DFT results

- Ba2AlNbO6 [Fm-3m]: PBEsol static dielectric constant κ 25.6
- ordered Ga0.5Al0.5Se [C2/c]: r2SCAN+rVV10 hull distance 147 meV per atom, cohesive energy per atom 3.69 eV atom⁻¹, mass density 4.01 g/cc
- MgZr2Ru5B2 [P4/mbm]: r²SCAN closest Ru–B contact distance 2.19 Å, closest Zr–B contact distance 2.64 Å, closest Mg–Ru contact distance 2.66 Å
- LiGdO2 [P21/c]: r²SCAN electron band mass 0.57 mₑ
- Ta4Rh5In [P4/mmm]: r²SCAN average partial charge on tantalum by Bader partitioning 1.14 e, average partial charge on rhodium by Bader partitioning -1.01 e, average partial charge on indium by Bader partitioning 0.53 e
- P63/mmc C(0001) on F-43m SiGe(110): r2SCAN+rVV10 shortest interfacial contact distance 3.43 Å, interface dipole -0.73 eV
- CsLaMgI6 [P312]: r2SCAN shifted to the HSE06 gap+SOC RI (long-wavelength limit) 1.87, high-frequency dielectric constant ε∞ 3.49, refractive index n (λ = 589 nm) 1.93, birefringence Δn at long wavelengths 0.035, Δn at 589 nm 0.046, νd 19
- ordered SrSe0.75S0.25 [R-3m], Cr incorporated on the Sr sublattice, crystallographic site 6c, frac. coords. [0, 0, 0.13]: r2SCAN+rVV10 with HSE06 band edges no. of unpaired electrons for defect charge +1 3, no. of unpaired electrons for defect charge 0 4, no. of unpaired electrons for defect charge -1 5
- hexagonal boron nitride: r2SCAN+rVV10 number of 2p electrons per boron atom in filled states 1.3, occupied B 2p band center relative to the valence band maximum -4.24 eV, number of 2p electrons per nitrogen atom in filled states 4.2, occupied N 2p band center relative to the valence band maximum -4.20 eV
- CsIF2 [P63/mmc]: r²SCAN rate of change of the band gap with pressure 21.8 meV/GPa, calculated change in band gap per unit volumetric strain -0.28 eV, calculated volume deformation potential of the minimum direct band gap -0.28 eV, bulk modulus −V(∂P/∂V) 12.8 GPa
- ordered Ta0.5Nb0.5P [Pmm2]: HSE06 (remark: without LO-TO splitting) highest-frequency Γ mode without LO–TO splitting 410 1/cm
- Cu2ZrGeO6 [C2/c]: r²SCAN calculated VBM–CBM gap 1.22 eV
- FeAl2Se3S [P1]: r²SCAN antiferromagnetic ordering temperature 5.4 K, molecular-field ordering temperature 9.6 K, Curie–Weiss temperature -11 K
- Hf5O2 [C2/c]: r²SCAN shear modulus G 96 GPa, Young's modulus E 242 GPa
- La10Sn3Te3 [P-62m]: r²SCAN spontaneous magnetization 0.070 T, degree of spin polarisation at the Fermi energy 9 %
- RbCoSbCl6 [P312]: r2SCAN+U+rVV10 spontaneous magnetization 0.13 T
- AgAlP2S6 [Pbca]: MPB, on r2SCAN with the gap of HSE06 min. wavelength for anomalous dispersion (negative β2) in a waveguide 670 nm
- Ba2IrO4 [I4/mmm], (101) surface, ending in half a plane of O over Ba: r²SCAN mean of the two principal surface stresses (tension positive) 2.0 N/m
- cubic barium disilicide: HSE06 frequency of the lowest Γ-point optical mode (negative values denote imaginary frequencies) 56.39 1/cm
- ZrF4 [P21/c]: r2SCAN+SOC Eg (r2SCAN+SOC) 6.30 eV
- Sc4BiS3 [I4/mmm], -2% strain applied along the [110] axis: LDA DOS within ~0.2 eV of EF 0.488 states/eV per atom
- TaNb2SiC4 [P3m1], P3m1 configuration, 20% heteroatomic pairs: RPA@r2SCAN relative energy taking the P3m1 atomic ordering with 40% unlike-species pairs as zero -1.481 meV per atom
- Sc7Rh2Bi2 [Imm2]: r²SCAN N(EF) 0.69 per eV per atom
- Y2Hf2O5S2 [I4/mmm], conduction electrons: HSE06+SOC thermopower at 900 K for a doping level of 1e+18 cm⁻³ -577 μV/K, thermopower at 900 K for a doping level of 1e+19 cm⁻³ -379 μV/K, thermopower at 900 K for a doping level of 1e+20 cm⁻³ -186 μV/K, thermopower at 900 K for a doping level of 1e+21 cm⁻³ -74 μV/K